Simulation summary

- PrCoAl4 (space group No. 51): r2SCAN modulus of rigidity 69.4 GPa, elastic modulus 168 GPa, Poisson's ratio 0.21, density ρ 4.80 g cm⁻³, modulus of hydrostatic compression 94.8 GPa, universal elastic anisotropy (AU) 0.28
- La2NS (space group No. 166): r2SCAN modulus of rigidity 51.5 GPa, elastic modulus 132 GPa, Poisson's ratio 0.29, density ρ 6.15 g cm⁻³, modulus of hydrostatic compression 103 GPa, universal elastic anisotropy (AU) 0.47
- Cr3NiAs4 (space group No. 10): r2SCAN modulus of rigidity 63.0 GPa, elastic modulus 158 GPa, Poisson's ratio 0.25, density ρ 6.60 g cm⁻³, modulus of hydrostatic compression 106 GPa, universal elastic anisotropy (AU) 0.44
- In2SiS3 (space group No. 2): r2SCAN+rVV10 modulus of rigidity 10.0 GPa, elastic modulus 25.4 GPa, Poisson's ratio 0.27, density ρ 3.91 g cm⁻³, modulus of hydrostatic compression 17.8 GPa, universal elastic anisotropy (AU) 1.2
- Mo8Ru (space group No. 139): r2SCAN modulus of rigidity 117 GPa, elastic modulus 307 GPa, Poisson's ratio 0.32, density ρ 10.4 g cm⁻³, modulus of hydrostatic compression 277 GPa, universal elastic anisotropy (AU) 0.17
- Rh4Pt4In (space group No. 139): r2SCAN modulus of rigidity 97.8 GPa, elastic modulus 258 GPa, Poisson's ratio 0.32, density ρ 16.1 g cm⁻³, modulus of hydrostatic compression 239 GPa, universal elastic anisotropy (AU) 0.34
- YCuAu (space group P-6m2): r2SCAN modulus of rigidity 21.1 GPa, elastic modulus 59.1 GPa, Poisson's ratio 0.40, density ρ 9.68 g cm⁻³, modulus of hydrostatic compression 91.1 GPa, universal elastic anisotropy (AU) 0.76
- Ti2Fe2IrPtAl2 (space group No. 115): r2SCAN modulus of rigidity 101 GPa, elastic modulus 257 GPa, Poisson's ratio 0.27, density ρ 9.93 g cm⁻³, modulus of hydrostatic compression 186 GPa, universal elastic anisotropy (AU) 0.31
- ZrRuSb (space group F-43m): r2SCAN modulus of rigidity 49.4 GPa, elastic modulus 133 GPa, Poisson's ratio 0.35, density ρ 8.29 g cm⁻³, modulus of hydrostatic compression 148 GPa, universal elastic anisotropy (AU) 0.15
- Ba8Au3Zn (space group No. 166): r2SCAN+rVV10 modulus of rigidity 5.2 GPa, elastic modulus 13.6 GPa, Poisson's ratio 0.31, density ρ 5.03 g cm⁻³, modulus of hydrostatic compression 11.2 GPa, universal elastic anisotropy (AU) 0.37
- CsMnBi (space group No. 129): r2SCAN+rVV10 modulus of rigidity 11.5 GPa, elastic modulus 29.1 GPa, Poisson's ratio 0.26, density ρ 6.25 g cm⁻³, modulus of hydrostatic compression 20.1 GPa, universal elastic anisotropy (AU) 1.5
- CuInSiSe4 (space group No. 82): r2SCAN+rVV10 modulus of rigidity 20.9 GPa, elastic modulus 53.8 GPa, Poisson's ratio 0.29, density ρ 5.03 g cm⁻³, modulus of hydrostatic compression 42.0 GPa, universal elastic anisotropy (AU) 1.3